crystal	method	remark	result
1L GeS/Pb(111)	r2SCAN+rVV10	-	energy per unit area to separate the interface into unrelaxed slabs 0.445 J m-2; monolayer–substrate separation 3.163 Å; WF of the contact 3.863 eV; VL shift on addition of the two-dimensional layer 0.212 eV
1L BiOCl/Ag(100)	r2SCAN+rVV10	-	energy per unit area to separate the interface into unrelaxed slabs 0.420 J m-2; monolayer–substrate separation 2.783 Å; WF of the contact 4.291 eV
1L ZrSe$_2$/In(101)	r2SCAN+rVV10	-	energy per unit area to separate the interface into unrelaxed slabs 0.546 J m-2; monolayer–substrate separation 2.984 Å; WF of the contact 3.930 eV; VL shift on addition of the two-dimensional layer 1.118 eV
1L WS$_2$/Pt(110)	r2SCAN+rVV10	-	energy per unit area to separate the interface into unrelaxed slabs 1.65 J m-2; monolayer–substrate separation 2.19 Å; WF of the contact 5.41 eV; VL shift on addition of the two-dimensional layer -0.625 eV
1L SnS/Ti(10$\bar{1}$1)	r2SCAN+rVV10	the sheet didn't stay whole	energy per unit area to separate the interface into unrelaxed slabs 5.126 J m-2; WF of the contact 4.150 eV; VL shift on addition of the two-dimensional layer 0.218 eV
1L Bi$_2$Te$_3$/Au(111)	r2SCAN+rVV10	-	energy per unit area to separate the interface into unrelaxed slabs 0.772 J m-2; monolayer–substrate separation 2.633 Å; WF of the contact 5.252 eV; VL shift on addition of the two-dimensional layer -0.778 eV
1L WSSe (S side down)/Tl(10$\bar{1}$0)	r2SCAN+rVV10	-	energy per unit area to separate the interface into unrelaxed slabs 0.417 J m-2; monolayer–substrate separation 2.98 Å; WF of the contact 3.64 eV; VL shift on addition of the two-dimensional layer -0.0432 eV
monolayer SnS2 on Ag(111)	r2SCAN+rVV10	-	energy per unit area to separate the interface into unrelaxed slabs 0.902 J m-2; monolayer–substrate separation 2.39 Å; WF of the contact 4.50 eV; VL shift on addition of the two-dimensional layer 0.564 eV